At the r²SCAN+rVV10 level, AgAlTeS (Cc, no. 9) shows an rms vibrational amplitude of Ag in the a direction at 298 K of 0.166 Å, a root-mean-square displacement of silver atoms along b at 298 K of 0.167 Å, a square root of the c-axis mean-square displacement (MSD) of Ag at 298 K of 0.168 Å, an rms vibrational amplitude of Al in the a direction at 298 K of 0.115 Å, a root-mean-square displacement of aluminum atoms along b at 298 K of 0.113 Å and a square root of the c-axis mean-square displacement (MSD) of Al at 298 K of 0.108 Å.
According to r²SCAN, Li16Nb2ON8 (R-3) has a square root of the c-axis mean-square displacement (MSD) of N at 298 K of 0.077 Å and a √⟨u_⊥c²⟩ of N at 298 K of 0.078 Å.
According to r²SCAN, BaSrMg2Si2 (P4mm) has a square root of the c-axis mean-square displacement (MSD) of Ba at 298 K of 0.101 Å, a √⟨u_⊥c²⟩ of Ba at 298 K of 0.102 Å, a square root of the c-axis mean-square displacement (MSD) of Sr at 298 K of 0.116 Å, a √⟨u_⊥c²⟩ of Sr at 298 K of 0.110 Å, a square root of the c-axis mean-square displacement (MSD) of Mg at 298 K of 0.104 Å and a √⟨u_⊥c²⟩ of Mg at 298 K of 0.099 Å.
According to r²SCAN, AgCu3O4 (P4_2/m, no. 84) has a square root of the c-axis mean-square displacement (MSD) of Ag at 298 K of 0.102 Å, a √⟨u_⊥c²⟩ of Ag at 298 K of 0.121 Å, a square root of the c-axis mean-square displacement (MSD) of Cu at 298 K of 0.073 Å, a √⟨u_⊥c²⟩ of Cu at 298 K of 0.106 Å, a square root of the c-axis mean-square displacement (MSD) of O at 298 K of 0.081 Å and a √⟨u_⊥c²⟩ of O at 298 K of 0.120 Å.
According to r²SCAN, Bi4Ta2O11 (P-1, no. 2) has an rms vibrational amplitude of O in the a direction at 298 K of 0.099 Å, a root-mean-square displacement of oxygen atoms along b at 298 K of 0.097 Å and a square root of the c-axis mean-square displacement (MSD) of O at 298 K of 0.106 Å.
At the r²SCAN+U level, Sr3Mn2TiO9 (P-3m1, no. 164) shows a square root of the c-axis mean-square displacement (MSD) of O at 298 K of 0.081 Å and a √⟨u_⊥c²⟩ of O at 298 K of 0.081 Å.
At the r²SCAN+U level, Mn(SeO3)2 (P2_1/c, no. 14) shows an rms vibrational amplitude of O in the a direction at 298 K of 0.094 Å, a root-mean-square displacement of oxygen atoms along b at 298 K of 0.102 Å and a square root of the c-axis mean-square displacement (MSD) of O at 298 K of 0.099 Å.
According to r²SCAN, LiSiBO4 (I-4, no. 82) has a square root of the c-axis mean-square displacement (MSD) of Li at 298 K of 0.135 Å, a √⟨u_⊥c²⟩ of Li at 298 K of 0.099 Å, a square root of the c-axis mean-square displacement (MSD) of Si at 298 K of 0.060 Å, a √⟨u_⊥c²⟩ of Si at 298 K of 0.058 Å, a square root of the c-axis mean-square displacement (MSD) of B at 298 K of 0.066 Å and a √⟨u_⊥c²⟩ of B at 298 K of 0.065 Å.